Calculated properties

| crystal | space group | theory | mean voltage with Li down to 0.05 V [V] | capacity for Li down to 0.05 V [mAh/g] | change of volume with Li down to 0.05 V [%] |
|---|---|---|---|---|---|
| FeTa2O6 | P42/mnm | r²SCAN | 0.94 | 626 | 84 |